STeTi (P2/m)
functional: rVV10
remark: without LO-TO splitting
top optical phonon: 336 cm⁻¹

C3In2N6 (C2/m)
functional: GGA-PBEsol
remark: without LO-TO splitting
top optical phonon: 2097 cm⁻¹

Au4W (R-3m)
functional: r²SCAN
remark: without LO-TO splitting
top optical phonon: 165 cm⁻¹

BaCa3Zn2 (P4mm), on the lattice of BaSr3Zn2
functional: PET-OMat-S (machine-learned potential)
remark: without LO-TO splitting
top optical phonon: 132 cm⁻¹

Cu4La2P3 (I-4m2)
functional: r²SCAN
remark: without LO-TO splitting
top optical phonon: 356 cm⁻¹

F2FeN2 (C2/m)
functional: r2SCAN+rVV10
remark: without LO-TO splitting
top optical phonon: 2378 cm⁻¹

B2Mn2Sn (Cmmm)
functional: PET-OMat-S (machine-learned potential)
remark: without LO-TO splitting
top optical phonon: 903 cm⁻¹

gray As (R-3m)
functional: vdW-DF3-opt2
remark: without LO-TO splitting
top optical phonon: 242 cm⁻¹
experiment: highest zone-centre phonon = 257 cm⁻¹ (A1g mode, crystalline As, Raman spectroscopy)